DFT results

1. Fe<sub>2</sub>O<sub>7</sub>P<sub>2</sub> [P2<sub>1</sub>/c, #14]: r2SCAN+U largest spin magnetic moment in an atom-centered sphere 3.51 μB, energy by which the best altermagnetic configuration is favored over the best non-altermagnetic one -2.5 meV per magnetic atom
2. CrFe3As4 [Pm]: r²SCAN largest spin magnetic moment in an atom-centered sphere 2.58 μB
3. MnCuAu5 [P4/mmm]: r²SCAN largest spin magnetic moment in an atom-centered sphere 4.39 μB
4. Br<sub>2</sub>CuS<sub>2</sub>Se<sub>4</sub> [P-1, #2]: r2SCAN+rVV10 largest spin magnetic moment in an atom-centered sphere 0.40 μB
5. CoSnTi<sub>4</sub> [P4/mcc, #124]: r²SCAN largest spin magnetic moment in an atom-centered sphere 0.38 μB, mean spin splitting ⟨ΔE<sub>s</sub>⟩ of the filled bands (topmost 1 eV) 0.047 eV, average spin splitting in the lowest 1 eV of unoccupied states 0.041 eV, energy by which the best altermagnetic configuration is favored over the best non-altermagnetic one 0.2 meV per magnetic atom
6. CrCu<sub>2</sub>O<sub>8</sub>Sr<sub>2</sub>Y [P4/mmm, #123]: r2SCAN+U largest spin magnetic moment in an atom-centered sphere 0.90 μB
7. FeIrP [F-43m]: r²SCAN largest spin magnetic moment in an atom-centered sphere 2.03 μB
8. Au<sub>2</sub>VZn [P4/mmm, #123]: r²SCAN largest spin magnetic moment in an atom-centered sphere 2.18 μB